| crystal | symmetry | functional | result |
|---|---|---|---|
| SrGa4 | I4/mmm | DFT (r2SCAN) | cell volume V 209.7 Å³; number of formula units Z 2 |
| Na6BiAs | P4/nmm | r²SCAN+rVV10 | unit cell volume (16 atoms) 391.5 Å³; volume per atom 24.47 Å³ |
| Y$_5$Ni$_2$Bi | I4/mcm, tetragonal | DFT (r2SCAN) | cell volume 801.0 Å³; number of formula units Z 4; volume per atom 25.03 Å³ |
| Nb$_5$Mo$_4$Au | P4/mmm, tetragonal | DFT (r2SCAN) | unit-cell volume 169.6 Å³; number of formula units Z 1 |
| Ga$_4$AlN$_2$As$_3$ | R3m, rhombohedral | DFT (PBEsol) | cell volume (hexagonal axes) 534.8 Å³; number of atoms in the cell 30 |
| Cd$_4$S$_3$Te | R3m, rhombohedral | vdW-DF2 | cell volume V (hexagonal axes, 24 atoms) 735.5 Å³; volume per atom 30.64 Å³ |
| NiBi2 | C2/m | HISS | volume of the conventional unit cell (Z = 4) 279.7 Å³ |
| O3-NaRhO$_2$ | - | DFT (r2SCAN) | unit-cell volume (hexagonal axes) 128.9 Å³; number of atoms in the cell 12 |
| Hg$_2$STe | R3m, rhombohedral | Stillinger-Weber (force field) | unit cell volume (hexagonal axes) 1045 Å³; number of atoms in the cell 36 |
| CoP$_2$O$_6$ (cobalt metaphosphate) | P4$_2$/mnm, tetragonal | DFT (PBE) | unit-cell volume 152.9 Å³; number of atoms in the cell 18 |
| CaThN$_2$ | R$\bar{3}$m, rhombohedral | HSE06+D3 | unit cell volume (hexagonal axes, Z = 3) 193.7 Å³ |
| TiAl$_2$ | P6$_2$22, hexagonal | HISS | unit cell volume 149.1 Å³; number of atoms in the cell 9 |
| Ti$_3$GeO$_8$ | I$\bar{4}$2m, tetragonal | hybrid DFT (HSE06) | volume of the unit cell 228.0 Å³; number of formula units Z 2; volume per atom 9.500 Å³ |
| YSc2InN4 | Imma | DFT (r2SCAN) | conventional cell volume 402.4 Å³; number of formula units Z 4 |
| Ni$_6$CuAgGa$_4$ | I4/mmm, tetragonal | DFT (r2SCAN) | volume of the conventional unit cell (24 atoms) 289.6 Å³; volume per atom 12.07 Å³ |
| HfSn$_2$GeO$_8$ | Imm2, orthorhombic | DFT (PBEsol) | conventional cell volume (24 atoms) 278.0 Å³ |